Computed values

Cs2Ni(PO4)(OH) [No. 11] by r2SCAN meta-GGA → unit cell volume (Z = 2) 324.6 Å³
K2MoO3Se [No. 12] by r²SCAN+rVV10 → unit cell volume 581.8 Å³, number of formula units Z 4, volume per atom 20.78 Å³